DFT results

barium manganese ruthenium fluoride (BaMn3RuF11) (space group P63, #173); r2SCAN; conventional cell volume (32 atoms): 452.2 Å³
francium thallium antimonide (Fr2Tl3Sb) (space group C2/c, #15); r2SCAN; conventional cell volume: 1090 Å³; number of atoms in the cell: 24
BaCaMnCoO5 (space group I4/mmm); PBEsol (remark: doubtful); conventional cell volume (Z = 4): 422.7 Å³
Sc10Sn3As3 (space group P-62m); r2SCAN; conventional cell volume: 342.9 Å³; number of formula units Z: 1
intermetallic TaPd (space group P4/mmm, #123); EAM (force field) (remark: doubtful: it relaxed to a cell whose proportions differ from the given one's by over 8%); conventional cell volume: 33.36 Å³; number of atoms in the cell: 2
barium bismuth niobium oxide (Ba2BiNbO6) (space group P4/mmm, #123); PBE; conventional cell volume: 162.6 Å³; number of formula units Z: 1; volume per atom: 16.26 Å³
TiSiO4 (space group F-43m); PBEsol+U (remark: doubtful: the cell's symmetry or starting geometry may have kept it from a lower structure); conventional cell volume: 502.7 Å³; number of formula units Z: 4; volume per atom: 20.94 Å³
sodium lanthanum bismuth sulfide (Na2LaBiS4) (space group C2, #5); r2SCAN+rVV10; conventional cell volume: 387.2 Å³; number of formula units Z: 2; volume per atom: 24.20 Å³